Task: estimate the r2SCAN result for BaPtSi [P213].
Answer: F$_{vib}$ including zero-point energy at 50 K 29 meV/atom, F$_{vib}$ including zero-point energy at 100 K 23 meV/atom, F$_{vib}$ including zero-point energy at 200 K 0.0 meV/atom, F$_{vib}$ including zero-point energy at 298 K -34 meV/atom, F$_{vib}$ including zero-point energy at 600 K -181 meV/atom and F$_{vib}$ including zero-point energy at 1000 K -435 meV/atom

Task: estimate the r2SCAN+U+rVV10 result for CdI2-type manganous iodide.
Answer: F$_{vib}$ including zero-point energy at 50 K 16 meV/atom, F$_{vib}$ including zero-point energy at 100 K 8 meV/atom, F$_{vib}$ including zero-point energy at 200 K -23 meV/atom, F$_{vib}$ including zero-point energy at 298 K -66 meV/atom, F$_{vib}$ including zero-point energy at 600 K -242 meV/atom and F$_{vib}$ including zero-point energy at 1000 K -536 meV/atom

Task: estimate the r2SCAN result for LaHfSbO$_{6}$ [P-31c, No. 163].
Answer: F$_{vib}$ including zero-point energy at 50 K 64 meV/atom, F$_{vib}$ including zero-point energy at 100 K 62 meV/atom, F$_{vib}$ including zero-point energy at 200 K 52 meV/atom, F$_{vib}$ including zero-point energy at 298 K 34 meV/atom, F$_{vib}$ including zero-point energy at 600 K -58 meV/atom and F$_{vib}$ including zero-point energy at 1000 K -234 meV/atom

Task: estimate the r2SCAN result for Sr$_{2}$TaN$_{3}$ [C2/c, No. 15].
Answer: F$_{vib}$ including zero-point energy at 50 K 56 meV/atom, F$_{vib}$ including zero-point energy at 100 K 53 meV/atom, F$_{vib}$ including zero-point energy at 200 K 39 meV/atom, F$_{vib}$ including zero-point energy at 298 K 16 meV/atom, F$_{vib}$ including zero-point energy at 600 K -91 meV/atom and F$_{vib}$ including zero-point energy at 1000 K -290 meV/atom

Q: What does r2SCAN+rVV10 give for Sr$_{2}$AlSbTe$_{5}$ [Cmc2$_{1}$, No. 36]?
A: The F$_{vib}$ including zero-point energy at 50 K is 19 meV/atom, the F$_{vib}$ including zero-point energy at 100 K is 12 meV/atom, the F$_{vib}$ including zero-point energy at 200 K is -17 meV/atom, the F$_{vib}$ including zero-point energy at 298 K is -58 meV/atom, the F$_{vib}$ including zero-point energy at 600 K is -228 meV/atom and the F$_{vib}$ including zero-point energy at 1000 K is -513 meV/atom.

Task: estimate the r2SCAN+rVV10 result for SrCaAgBi [F-43m, No. 216].
Answer: F$_{vib}$ including zero-point energy at 50 K 15 meV/atom, F$_{vib}$ including zero-point energy at 100 K 5 meV/atom, F$_{vib}$ including zero-point energy at 200 K -28 meV/atom, F$_{vib}$ including zero-point energy at 298 K -74 meV/atom, F$_{vib}$ including zero-point energy at 600 K -258 meV/atom and F$_{vib}$ including zero-point energy at 1000 K -562 meV/atom

Task: estimate the r2SCAN+U result for tetragonal spinel manganese orthotitanate.
Answer: F$_{vib}$ including zero-point energy at 50 K 62 meV/atom, F$_{vib}$ including zero-point energy at 100 K 61 meV/atom, F$_{vib}$ including zero-point energy at 200 K 52 meV/atom, F$_{vib}$ including zero-point energy at 298 K 36 meV/atom, F$_{vib}$ including zero-point energy at 600 K -52 meV/atom and F$_{vib}$ including zero-point energy at 1000 K -224 meV/atom

Q: What does r2SCAN give for ThIr$_{3}$B$_{2}$ [P6/mmm, No. 191]?
A: The F$_{vib}$ including zero-point energy at 50 K is 40 meV/atom, the F$_{vib}$ including zero-point energy at 100 K is 36 meV/atom, the F$_{vib}$ including zero-point energy at 200 K is 16 meV/atom, the F$_{vib}$ including zero-point energy at 298 K is -13 meV/atom, the F$_{vib}$ including zero-point energy at 600 K is -142 meV/atom and the F$_{vib}$ including zero-point energy at 1000 K is -372 meV/atom.

Task: estimate the r2SCAN result for UWB$_{4}$ [Cmmm, No. 65].
Answer: F$_{vib}$ including zero-point energy at 50 K 83 meV/atom, F$_{vib}$ including zero-point energy at 100 K 82 meV/atom, F$_{vib}$ including zero-point energy at 200 K 75 meV/atom, F$_{vib}$ including zero-point energy at 298 K 61 meV/atom, F$_{vib}$ including zero-point energy at 600 K -12 meV/atom and F$_{vib}$ including zero-point energy at 1000 K -162 meV/atom

Q: What does r2SCAN give for BiAl2S4 [P4/nnc]?
A: The F$_{vib}$ including zero-point energy at 50 K is 45 meV/atom, the F$_{vib}$ including zero-point energy at 100 K is 42 meV/atom, the F$_{vib}$ including zero-point energy at 200 K is 26 meV/atom, the F$_{vib}$ including zero-point energy at 298 K is 2 meV/atom, the F$_{vib}$ including zero-point energy at 600 K is -114 meV/atom and the F$_{vib}$ including zero-point energy at 1000 K is -326 meV/atom.

Task: estimate the r2SCAN result for LiBa$_{3}$IrO$_{6}$ [C2/c, No. 15].
Answer: F$_{vib}$ including zero-point energy at 50 K 50 meV/atom, F$_{vib}$ including zero-point energy at 100 K 47 meV/atom, F$_{vib}$ including zero-point energy at 200 K 34 meV/atom, F$_{vib}$ including zero-point energy at 298 K 11 meV/atom, F$_{vib}$ including zero-point energy at 600 K -97 meV/atom and F$_{vib}$ including zero-point energy at 1000 K -298 meV/atom

Task: estimate the r2SCAN result for VCo3 [Pm-3m].
Answer: F$_{vib}$ including zero-point energy at 50 K 38 meV/atom, F$_{vib}$ including zero-point energy at 100 K 36 meV/atom, F$_{vib}$ including zero-point energy at 200 K 23 meV/atom, F$_{vib}$ including zero-point energy at 298 K 0.0 meV/atom, F$_{vib}$ including zero-point energy at 600 K -114 meV/atom and F$_{vib}$ including zero-point energy at 1000 K -324 meV/atom